Task: estimate the PBEsol result for LiKTe (P4/nmm) (remark: doubtful).
Answer: hole mass (harmonic mean over directions) 0.609 m_e

Task: estimate the AM05 result for zinc-blende gallium phosphide (F4̄3m) (+1.6% biaxial strain in the (001) plane).
Answer: hole mass (harmonic mean over directions) 0.200 m_e, energy relative to the unstrained cell 4.178 meV/atom and mean in-plane stress, positive in tension 2.158 GPa
Experimentally, unstrained GaP (zincblende, F-43m) has a hole mass of 0.5 m_e (300 K).

Q: What does PBE+D3(BJ) give for an atomically thin sheet of HfSSe (P2₁/m) (1 layer)?
A: The hole mass (harmonic mean over directions) is 0.208 m_e.

Q: What does PBEsol give for 2H-AgCoO2 (P63/mmc) (remark: doubtful: the gap is so narrow that the bands may be inverted)?
A: The hole mass (harmonic mean over directions) is 4.043 m_e.

Task: estimate the PBEsol result for ScInN₂ (Pna2₁) (remark: doubtful).
Answer: hole mass (harmonic mean over directions) 4.103 m_e

Q: What does r²SCAN give for Zn3Al2SnO8 (Cm) (on the lattice of Cd3Al2SnO8) (remark: doubtful)?
A: The hole mass (harmonic mean over directions) is 2.522 m_e.

Task: estimate the PBEsol result for Ge2ZrHfO6 (Pmm2) (remark: doubtful).
Answer: hole mass (harmonic mean over directions) 0.712 m_e

Task: estimate the optB88-vdW result for zinc-blende ZnS (F4̄3m) (+3% biaxial strain in the (001) plane, other dimensions held).
Answer: hole mass (harmonic mean over directions) 0.365 m_e, energy relative to the unstrained cell 15.53 meV/atom and mean in-plane stress, positive in tension 4.125 GPa
Experimentally, unstrained ZnS (zincblende, F-43m) has a hole mass of 0.59 m_e (300 K).

Task: estimate the PBEsol result for MgO (Fm-3m).
Answer: hole mass (harmonic mean over directions) 0.840 m_e, shear modulus (Hill average) 127.6 GPa, Young's modulus (Hill average) 302.8 GPa, elastic constant C11 300.1 GPa and elastic constant C12 91.66 GPa
In the lab, MgO (Fm-3m) shows a shear modulus of 129 GPa (treated as isotropic solid), a Young's modulus of 320 GPa (cubic), a C11 of 297.1 GPa (rock salt, single crystal, 293 K) and a C12 of 92 GPa (cubic, single crystal, 298 K).

Q: What does r²SCAN give for Hg₂CdS₃ (Cmc2₁)?
A: The hole mass (harmonic mean over directions) is 0.161 m_e and the energy of mixing from CdS and HgS in the P63mc structure is 2.940 meV/atom.

Q: What does PBEsol give for Sr₂BN₂Cl (R3̄m) (remark: doubtful)?
A: The hole mass (harmonic mean over directions) is 3.314 m_e.

Q: What does PBE give for AlGa₂N₃ (P3m1)?
A: The hole mass (harmonic mean over directions) is 0.448 m_e.

Task: estimate the optB88-vdW result for zinc-blende BP (F-43m).
Answer: hole mass (harmonic mean over directions) 0.294 m_e

Q: What does PBEsol give for Ag₃AsSe₃ (R3c) (+1.5% biaxial strain in the (0001) plane)?
A: The hole mass (harmonic mean over directions) is 0.343 m_e, the energy relative to the unstrained cell is 1.718 meV/atom and the mean in-plane stress, positive in tension is 0.909 GPa.

Q: What does LDA give for B1 strontium sulfide (+3.6% biaxial strain in the (001) plane)?
A: The hole mass (harmonic mean over directions) is 0.504 m_e, the energy relative to the unstrained cell is 26.48 meV/atom and the mean in-plane stress, positive in tension is 4.281 GPa.

Q: What does PBEsol give for Cs₂GeCl₆ (cesium hexachlorogermanate) (Fm3̄m) (remark: doubtful)?
A: The hole mass (harmonic mean over directions) is 1.889 m_e.

Task: estimate the PBE result for TiZrSr₂O₆ (I4/m) (+3% biaxial strain in the (110) plane, other dimensions held) (remark: doubtful).
Answer: hole mass (harmonic mean over directions) 1.954 m_e and energy relative to the unstrained cell 26.32 meV/atom

Task: estimate the WC result for AlGa₃P₃As (Cm) (+1.5% uniaxial strain along [010]).
Answer: hole mass (harmonic mean over directions) 0.190 m_e, energy relative to the unstrained cell 1.776 meV/atom and uniaxial stress, positive in tension 1.816 GPa

Task: estimate the PBEsol result for marcasite-type RuP2 (Pnnm) (remark: doubtful).
Answer: hole mass (harmonic mean over directions) 0.257 m_e

Q: What does PBEsol give for Ca₅OTe₄ (I4/mmm)?
A: The hole mass (harmonic mean over directions) is 0.323 m_e.

Q: What does PBE give for antifluorite sodium selenide?
A: The hole mass (harmonic mean over directions) is 0.727 m_e.

Task: estimate the r²SCAN result for CaCN2 (R-3m) (at 2 GPa).
Answer: hole mass (harmonic mean over directions) 0.844 m_e

Q: What does mBJ give for BiCuO₂ (P3m1) (at 4 GPa) (remark: doubtful)?
A: The hole mass (harmonic mean over directions) is 3.155 m_e.

Task: estimate the PBEsol result for InAlN2 (P3m1).
Answer: hole mass (harmonic mean over directions) 0.407 m_e

Q: What does PBE give for KCu2VSe4 (Ama2)?
A: The hole mass (harmonic mean over directions) is 0.886 m_e.

Q: What does RPBE give for 3C-silicon carbide (F4̄3m)?
A: The hole mass (harmonic mean over directions) is 0.487 m_e.
Experiment gives it a hole mass of 0.45 m_e (3C).

Task: estimate the r²SCAN result for half-Heusler NiTiSi.
Answer: hole mass (harmonic mean over directions) 1.015 m_e

Task: estimate the revPBE result for Ga₄InBN₆ (Cm).
Answer: hole mass (harmonic mean over directions) 0.498 m_e

Task: estimate the PBE result for Cd₆SeSTe₄ (Cm) (remark: doubtful: the gap is so narrow that the bands may be inverted).
Answer: hole mass (harmonic mean over directions) 0.123 m_e

Task: estimate the PBE+D3(BJ) result for ZnSiN₂ (zinc silicon nitride) (P3m1) (-2% biaxial strain in the (0001) plane).
Answer: hole mass (harmonic mean over directions) 0.733 m_e, energy relative to the unstrained cell 10.41 meV/atom and mean in-plane stress, positive in tension -8.180 GPa

Q: What does PBE give for GaRbSiO₄ (P6₃) (on the lattice of RbAlSiO4) (remark: doubtful)?
A: The hole mass (harmonic mean over directions) is 2.696 m_e.

Task: estimate the PBEsol result for SnGe4SiN8 (Pm) (-0.8% uniaxial strain along [100]) (remark: doubtful).
Answer: hole mass (harmonic mean over directions) 6.356 m_e